formula & space group & system & method & bulk modulus [GPa] \\
\hline
tetragonal Pd$_5$AgSe & P4/mmm & - & hybrid DFT (HSE06) & 141 \\
triclinic Li$_8$Nb$_2$O$_9$ & P-1 & - & DFT (r2SCAN) & 106 \\
tetragonal BaAgSi$_6$ & P4/mmm & constrained to the BaAgGa$_6$ lattice & DFT (PBEsol) & 36 \\
triclinic C$_{14}$H$_{12}$N$_4$O$_3$ & P-1 & - & r2SCAN+rVV10 & 15 \\
hexagonal La$_2$AsSb & P6$_3$/mmc & - & DFT (PBEsol) & 63 \\
monoclinic CdInF$_5$ & C2/c & - & DFT (r2SCAN) & 64 \\
Mg3BN3 & P63/m & - & DFT (r2SCAN) & 142 \\
Ca3PtIn3Ge2 & P-62m & - & DFT (r2SCAN) & 66 \\